Rb₂OsO₂F₄ in I4/mmm was studied in rev-vdW-DF2, where its magnetic moment equals 0.00 μB/formula unit.